Computed values

FrMnAs (P4/nmm, #129) / r2SCAN + SOC / MAE/V: 0.56 MJ/m³ / magnetocrystalline anisotropy (MCA): 0.31 meV per magnetic atom
Cs2CoMnS4 (Fddd) / r2SCAN + SOC / MAE/V: 0.011 MJ/m³ / magnetocrystalline anisotropy (MCA): 0.0075 meV per magnetic atom
W3FeB3 (Cmcm, #63) / r2SCAN + SOC / MAE/V: 7.19 MJ/m³ / magnetocrystalline anisotropy (MCA): 3.2 meV per magnetic atom / μ₀H_K: 70 T / magnetic hardness parameter √(K/(μ₀M_s²)): 11.61 / upper bound on (BH)_max: 13 kJ/m³ / magnetic polarization J (spin only): 0.26 T
Ni2Pt3Au (P4/mmm, #123) / r2SCAN + SOC / MAE/V: -3.49 MJ/m³ / magnetocrystalline anisotropy (MCA): -0.93 meV per magnetic atom / magnetic polarization J (spin only): 0.40 T